First-principles data

C26H32N2O13 [C2, monoclinic]; r²SCAN+rVV10; energy above the ground-state hull 192 meV atom⁻¹; cohesive energy of the solid 4.83 eV/atom; crystal density 1.44 g cm⁻³
C10H8I2N2Pt [C2/c], at 4 GPa; rVV10 (remark: doubtful); harmonic mean of the directional hole effective masses 2.098 m_0
In4SnBi [Pmma, orthorhombic]; r2SCAN meta-GGA; N(E_F) including spin-orbit coupling 0.43 per eV per atom
delta′-Ti2N [I4_1/amd, tetragonal]; r2SCAN meta-GGA; Ti RMS displacement per axis at 0 K 0.040 Å; N RMS displacement per axis at 0 K 0.049 Å
Au3In20VSe32 [Cm, monoclinic]; r²SCAN+rVV10; bulk modulus K 31 GPa
amorphous Sb35Ge28Te37; r²SCAN with HSE06's shift (remark: a learned potential made the glass; this method failed a lab check: Tauc gap, between like materials); calculated Tauc gap 0.286 eV
I-42m Cu2CdGeTe4(001) on Fd-3m Ge(100); r²SCAN+rVV10; work per unit area to separate the interface into two free surfaces 0.881 J m-2; shortest interatomic distance across the interface 2.36 Å; interface dipole potential 0.119 eV
film of Y3Ge5 on InAs(100); r²SCAN with HSE06 band edges (remark: this method failed a lab check: a barrier's change between two contacts on one III–V crystal; this method failed a lab check: a barrier's change between two nitrides or other such compounds on Si or Ge); Schottky barrier to the conduction band -0.67 eV; Schottky barrier to the valence band 0.92 eV